DFT results

We ran r2SCAN on CaNi4B (P6/mmm, no. 191) and found that its mass density is 6.48 g/cm3, its signed distance to the hull of all other phases (positive above) is -6 meV per atom, its energy of cohesion is 4.76 eV per atom and its DOS at EF is 0.52 per eV per atom.
When Pd9In (C2, no. 5) is calculated with PBE, the mass density is 11.27 g/cm3, the signed distance to the hull of all other phases (positive above) is 26 meV per atom, the energy of cohesion is 3.74 eV per atom and the DOS at EF is 1.91 per eV per atom.
We ran r²SCAN+U on Tl3FeF6 (P2_1/c, no. 14) and found that its mass density is 7.08 g/cm3 and its signed distance to the hull of all other phases (positive above) is -11 meV per atom.
When KPO3 (phase not stated) is measured, the density is 2.393 g/cm³. When Kurrol's salt potassium metaphosphate is calculated with r2SCAN, the mass density is 2.42 g/cm3, the signed distance to the hull of all other phases (positive above) is -76 meV per atom and the energy of cohesion is 5.00 eV per atom.
When Sm2Ni3Ge (R-3m, no. 166) is calculated with PBE, the mass density is 9.02 g/cm3, the signed distance to the hull of all other phases (positive above) is 94 meV per atom and the DOS at EF is 0.68 per eV per atom.
When SrRu2Sb2 (I4/mmm, no. 139) is calculated with r2SCAN, the mass density is 7.81 g/cm3, the signed distance to the hull of all other phases (positive above) is 48 meV per atom, the energy of cohesion is 4.40 eV per atom and the DOS at EF is 0.31 per eV per atom.
We ran r2SCAN on Na2GaSb (Fm-3m, no. 225) and found that its mass density is 4.01 g/cm3 and its energy of cohesion is 2.15 eV per atom.
When KGaSe2 (I4/mcm, no. 140) is calculated with PBE, the mass density is 4.02 g/cm3, the signed distance to the hull of all other phases (positive above) is -43 meV per atom and the energy of cohesion is 3.12 eV per atom.